First-principles data

| Compound | Symmetry | Case | Functional | Result |
|---|---|---|---|---|
| BiCuO3 | Pnma | at 300 K | DFT-r2SCAN | phonon frequency below which 50% of the heat is carried 43 cm^-1; phonon frequency below which 90% of the heat is carried 234 cm^-1 |
| CdPdF₆ | R3̄ | for T = 300 K | DFT-r2SCAN | phonon frequency below which 50% of the heat is carried 35 cm^-1; phonon frequency below which 90% of the heat is carried 109 cm^-1 |
| As₂Se₂S | C2/m | for T = 300 K | r2SCAN+rVV10 | phonon frequency below which 50% of the heat is carried 43 cm^-1; phonon frequency below which 90% of the heat is carried 98 cm^-1 |
| NdTaO4 | P2/c | at 300 K | DFT-r2SCAN | phonon frequency below which 50% of the heat is carried 63 cm^-1; phonon frequency below which 90% of the heat is carried 240 cm^-1 |
| Ba₂NiTe₄O₁₀Cl₂ | P1̄ | for T = 600 K | r2SCAN+U | phonon frequency below which 50% of the heat is carried 38 cm^-1; phonon frequency below which 90% of the heat is carried 290 cm^-1 |
| TiCoBi | F-43m | at 300 K | DFT-r2SCAN | phonon frequency below which 50% of the heat is carried 72 cm^-1; phonon frequency below which 90% of the heat is carried 111 cm^-1 |
| CaB₄O₆F₂ | P1̄ | for T = 300 K | DFT-r2SCAN | phonon frequency below which 90% of the heat is carried 597 cm^-1 |
| SiS₂ | Pna2₁ | for T = 600 K | DFT-r2SCAN | phonon frequency below which 50% of the heat is carried 60 cm^-1; phonon frequency below which 90% of the heat is carried 212 cm^-1 |
| ZnNiGaO₄ | C2/c | for T = 600 K | r2SCAN+U | phonon frequency below which 50% of the heat is carried 72 cm^-1; phonon frequency below which 90% of the heat is carried 176 cm^-1 |
| SrAlGeF | P4/nmm | at 300 K | DFT-r2SCAN | phonon frequency below which 50% of the heat is carried 71 cm^-1; phonon frequency below which 90% of the heat is carried 250 cm^-1 |
| Na₂S₂O₇ | P1̄ | for T = 300 K | DFT-r2SCAN | phonon frequency below which 90% of the heat is carried 574 cm^-1 |
| Ba2CaSi4B2O14 | I-42m | at 600 K | DFT-r2SCAN | phonon frequency below which 50% of the heat is carried 68 cm^-1; phonon frequency below which 90% of the heat is carried 525 cm^-1 |
| V₃S₄ | P6₃/m | for T = 600 K | DFT-r2SCAN | phonon frequency below which 50% of the heat is carried 70 cm^-1; phonon frequency below which 90% of the heat is carried 124 cm^-1 |
| CuIn₂PSe₂ | I4̄m2 | for T = 600 K | r2SCAN+rVV10 | phonon frequency below which 50% of the heat is carried 28 cm^-1; phonon frequency below which 90% of the heat is carried 75 cm^-1 |
| Li₂RuF₆ | P4₂/mnm | for T = 300 K | DFT-r2SCAN | phonon frequency below which 50% of the heat is carried 70 cm^-1; phonon frequency below which 90% of the heat is carried 222 cm^-1 |
| beta-CuB₄O₇ | - | for T = 300 K | DFT-r2SCAN | phonon frequency below which 50% of the heat is carried 108 cm^-1; phonon frequency below which 90% of the heat is carried 337 cm^-1 |
| Am2Ge2O7 | Fd-3m | at 300 K | DFT-r2SCAN | phonon frequency below which 50% of the heat is carried 55 cm^-1; phonon frequency below which 90% of the heat is carried 208 cm^-1 |
| CuZnF₆ | R3̄ | for T = 300 K | DFT-r2SCAN | phonon frequency below which 50% of the heat is carried 65 cm^-1; phonon frequency below which 90% of the heat is carried 178 cm^-1 |
| strontium feldspar (SrAl₂Si₂O₈) | - | for T = 600 K | DFT-r2SCAN | phonon frequency below which 50% of the heat is carried 150 cm^-1; phonon frequency below which 90% of the heat is carried 586 cm^-1 |
| LaY₇O₁₂ | I2₁2₁2₁ | for T = 300 K | DFT-r2SCAN | phonon frequency below which 50% of the heat is carried 51 cm^-1; phonon frequency below which 90% of the heat is carried 120 cm^-1 |
| CaCl2-type CaBr₂ | - | for T = 300 K | r2SCAN+rVV10 | phonon frequency below which 50% of the heat is carried 48 cm^-1; phonon frequency below which 90% of the heat is carried 132 cm^-1 |
| SnGe3S4 | Pm | at 600 K | r2SCAN+rVV10 | phonon frequency below which 50% of the heat is carried 51 cm^-1; phonon frequency below which 90% of the heat is carried 119 cm^-1 |
| α-AgSbS2 | C2/c | at 300 K | DFT-r2SCAN | phonon frequency below which 50% of the heat is carried 21 cm^-1; phonon frequency below which 90% of the heat is carried 88 cm^-1 |
| Ho₃GaO₆ | Cmc2₁ | for T = 600 K | DFT-r2SCAN | phonon frequency below which 50% of the heat is carried 55 cm^-1; phonon frequency below which 90% of the heat is carried 153 cm^-1 |